{"formula": "MnGeN2", "sg": "Pna21", "xc": "r²SCAN", "isochoric heat capacity (50 K) [J/(mol K)]": 9.6, "isochoric heat capacity (100 K) [J/(mol K)]": 28.4, "isochoric heat capacity (200 K) [J/(mol K)]": 55.2, "isochoric heat capacity (298 K) [J/(mol K)]": 72.0, "isochoric heat capacity (600 K) [J/(mol K)]": 90.8, "isochoric heat capacity (1000 K) [J/(mol K)]": 96.4}
{"formula": "Cs2KVF6", "sg": "R-3m", "xc": "r2SCAN+U", "vibrational entropy (50 K) [J/(mol K)]": 50, "vibrational entropy (100 K) [J/(mol K)]": 127, "vibrational entropy (200 K) [J/(mol K)]": 249, "vibrational entropy (298 K) [J/(mol K)]": 334, "vibrational entropy (600 K) [J/(mol K)]": 498, "vibrational entropy (1000 K) [J/(mol K)]": 623}
{"formula": "TlV2Cl8", "sg": "C2/m", "xc": "r2SCAN+U+rVV10", "energy above hull [meV/atom]": 115, "states at Fermi level [per eV per atom]": 0.47, "unenhanced Sommerfeld coefficient [mJ/(mol K²)]": 12.2, "density [g/cm³]": 3.05, "formation energy with spin-orbit coupling [eV/atom]": -1.228}
{"formula": "quaternary Heusler MnCoNiSn", "xc": "PBEsol, quasi-harmonic to first order, at constant pressure, with the electrons' part, if any", "heat capacity at constant pressure at 300 K by PBEsol [J/(mol K)]": 97.6}
{"formula": "La2MnNiGe4", "sg": "Amm2", "xc": "r²SCAN", "energy above hull [meV/atom]": 50, "cohesive energy [eV/atom]": 4.61, "states at Fermi level [per eV per atom]": 0.48, "unenhanced Sommerfeld coefficient [mJ/(mol K²)]": 9.12, "density [g/cm³]": 6.96}
{"formula": "C18H8N5S2", "sg": "P21/m", "xc": "r2SCAN+rVV10", "energy above hull [meV/atom]": 371, "cohesive energy [eV/atom]": 5.45, "states at Fermi level [per eV per atom]": 0.12, "unenhanced Sommerfeld coefficient [mJ/(mol K²)]": 8.9, "density [g/cm³]": 1.62}
{"formula": "SrRu2Ge2", "sg": "I4/mmm", "xc": "PBEsol+DMFT", "electronic heat capacity coefficient γ [mJ/(mol K²)]": 5.415}
{"formula": "Hf5NbRu4", "sg": "P4/mmm", "xc": "r²SCAN", "energy above hull [meV/atom]": 21, "cohesive energy [eV/atom]": 7.01, "states at Fermi level [per eV per atom]": 0.41, "unenhanced Sommerfeld coefficient [mJ/(mol K²)]": 9.6, "density [g/cm³]": 13.22, "formation energy with spin-orbit coupling [eV/atom]": -0.679}
{"formula": "FeRu2Rh", "sg": "I-4m2", "xc": "PBEsol+DMFT", "remark": "not the ground state", "electronic heat capacity coefficient γ [mJ/(mol K²)]": 24.800}
{"formula": "Hf4ZnGa10Al", "sg": "P4mm", "xc": "r²SCAN", "energy above hull [meV/atom]": 24, "cohesive energy [eV/atom]": 4.08, "states at Fermi level [per eV per atom]": 0.21, "unenhanced Sommerfeld coefficient [mJ/(mol K²)]": 8.2, "density [g/cm³]": 9.39, "formation energy with spin-orbit coupling [eV/atom]": -0.397}
{"formula": "BaCuAl2", "sg": "R3m", "xc": "r²SCAN", "energy above hull [meV/atom]": 69, "cohesive energy [eV/atom]": 3.53, "states at Fermi level [per eV per atom]": 0.55, "unenhanced Sommerfeld coefficient [mJ/(mol K²)]": 5.20, "density [g/cm³]": 4.24}
{"formula": "Ca5MgCu4", "sg": "C2/m", "xc": "r²SCAN", "energy above hull [meV/atom]": 60, "cohesive energy [eV/atom]": 2.82, "states at Fermi level [per eV per atom]": 0.61, "unenhanced Sommerfeld coefficient [mJ/(mol K²)]": 14.4, "density [g/cm³]": 2.96}
{"formula": "LaTi2In3", "sg": "P4/mmm", "xc": "PBEsol+DMFT", "electronic heat capacity coefficient γ [mJ/(mol K²)]": 25.992}
{"formula": "DyPtAl", "sg": "Pnma", "xc": "r²SCAN", "remark": "4f levels left out", "energy above hull [meV/atom]": 0.0, "states at Fermi level [per eV per atom]": 0.44, "unenhanced Sommerfeld coefficient [mJ/(mol K²)]": 3.15, "density [g/cm³]": 10.94, "formation energy with spin-orbit coupling [eV/atom]": -1.251}
{"formula": "La3Ag5Al6", "sg": "Pmmn", "xc": "r²SCAN", "energy above hull [meV/atom]": 66, "cohesive energy [eV/atom]": 3.76, "states at Fermi level [per eV per atom]": 0.50, "unenhanced Sommerfeld coefficient [mJ/(mol K²)]": 16.5, "density [g/cm³]": 6.25}
{"formula": "a-Ta0.54Ti0.36Si0.1O2.27", "xc": "r2SCAN+rVV10", "remark": "a learned potential made the glass", "vibrational entropy at 300 K [k_B per atom]": 2.21, "zero-point energy [meV/atom]": 76.1}
{"formula": "MgRh2Zn3", "sg": "P21/m", "xc": "r²SCAN", "cohesive energy [eV/atom]": 3.26, "states at Fermi level [per eV per atom]": 0.38, "unenhanced Sommerfeld coefficient [mJ/(mol K²)]": 5.40, "density [g/cm³]": 8.39}
{"formula": "Sc2CrZnC", "sg": "P4/mmm", "xc": "r²SCAN", "energy above hull [meV/atom]": 66, "cohesive energy [eV/atom]": 4.53, "states at Fermi level [per eV per atom]": 0.41, "unenhanced Sommerfeld coefficient [mJ/(mol K²)]": 4.85, "density [g/cm³]": 4.53}
{"formula": "a-Al0.39B0.22Ca0.2Si0.19O1.5", "xc": "r2SCAN+rVV10", "remark": "a learned potential made the glass", "vibrational entropy at 300 K [k_B per atom]": 1.78, "zero-point energy [meV/atom]": 97.3}
{"formula": "MnP-type PdGe", "case": "element: Pd", "xc": "r2SCAN, harmonic, at constant volume", "harmonic heat capacity at 298 K by r2SCAN [J/(mol K)]": 47.6}
{"formula": "TaCrB4", "sg": "P6/mmm", "xc": "r²SCAN", "energy above hull [meV/atom]": 7, "cohesive energy [eV/atom]": 6.59, "states at Fermi level [per eV per atom]": 0.20, "unenhanced Sommerfeld coefficient [mJ/(mol K²)]": 2.82, "density [g/cm³]": 8.90, "formation energy with spin-orbit coupling [eV/atom]": -0.555}
{"formula": "O3-LiMoO2", "case": "at 6 gigapascals", "xc": "PBEsol+DMFT", "electronic heat capacity coefficient γ [mJ/(mol K²)]": 2.436}
{"formula": "AgCuSn2Te4", "sg": "Fmm2", "xc": "r2SCAN+rVV10", "energy above hull [meV/atom]": 109, "cohesive energy [eV/atom]": 3.12, "states at Fermi level [per eV per atom]": 0.21, "unenhanced Sommerfeld coefficient [mJ/(mol K²)]": 3.84, "density [g/cm³]": 6.17, "formation energy with spin-orbit coupling [eV/atom]": -0.087}
{"formula": "Ni2In3 alloyed with Ag at 4 of 8 Ni positions and Zn at 2 of 12 In positions", "xc": "r²SCAN", "volume change on forming from the elements [%]": -5.84, "heat of formation [eV/atom]": -0.117, "energy above competing phases [eV/atom]": 0.029}
{"formula": "NiGeSe2", "sg": "P4/nmm", "xc": "PBEsol+DMFT", "electronic heat capacity coefficient γ [mJ/(mol K²)]": 4.832}
{"formula": "amorphous W0.51Ti0.49 alloy", "xc": "r²SCAN", "remark": "a learned potential made the glass; some cells are partly ordered", "states at Fermi level [per eV per atom]": 0.94, "bare Sommerfeld coefficient [×10⁻⁴ k_B/K per atom]": 2.6}
{"formula": "Nb12MoW3", "sg": "I4/mmm", "case": "-1% biaxial strain in the (001) plane", "xc": "PBEsol+DMFT", "electronic heat capacity coefficient γ [mJ/(mol K²)]": 44.46}
{"formula": "Y2Pd4Pt2B", "sg": "P4/mmm", "xc": "r²SCAN", "energy above hull [meV/atom]": 56, "cohesive energy [eV/atom]": 5.59, "states at Fermi level [per eV per atom]": 0.32, "unenhanced Sommerfeld coefficient [mJ/(mol K²)]": 6.75, "density [g/cm³]": 11.34, "formation energy with spin-orbit coupling [eV/atom]": -0.880}
{"formula": "Sr5Zn5Ga2", "sg": "C2/m", "xc": "r²SCAN", "energy above hull [meV/atom]": 78, "cohesive energy [eV/atom]": 2.08, "states at Fermi level [per eV per atom]": 0.70, "unenhanced Sommerfeld coefficient [mJ/(mol K²)]": 19.7, "density [g/cm³]": 4.41}
{"formula": "AsS2", "sg": "C2", "xc": "r2SCAN+rVV10", "vibrational entropy (50 K) [J/(mol K)]": 13.2, "vibrational entropy (100 K) [J/(mol K)]": 33.9, "vibrational entropy (200 K) [J/(mol K)]": 69.0, "vibrational entropy (298 K) [J/(mol K)]": 94.5, "vibrational entropy (600 K) [J/(mol K)]": 143.7, "vibrational entropy (1000 K) [J/(mol K)]": 181.2}
{"formula": "RbSmSe2", "sg": "R-3m", "xc": "r2SCAN+rVV10", "isochoric heat capacity (50 K) [J/(mol K)]": 47.6, "isochoric heat capacity (100 K) [J/(mol K)]": 80.0, "isochoric heat capacity (200 K) [J/(mol K)]": 94.0, "isochoric heat capacity (298 K) [J/(mol K)]": 97.2, "isochoric heat capacity (600 K) [J/(mol K)]": 99.2, "isochoric heat capacity (1000 K) [J/(mol K)]": 99.6}
{"formula": "amorphous Bi43Pb37Ba20 oxide", "xc": "r2SCAN+rVV10", "remark": "a learned potential made the glass", "vibrational entropy at 300 K [k_B per atom]": 3.96, "zero-point energy [meV/atom]": 43.5}